- KRbAg2Se2 [P4mm]: GGA-PBEsol unit cell volume 157.2 Å³, number of atoms in the cell 6, volume per atom 26.20 Å³
- RuNi [P4/mmm]: SevenNet-0 (machine-learned potential) unit cell volume 25.00 Å³, number of formula units Z 1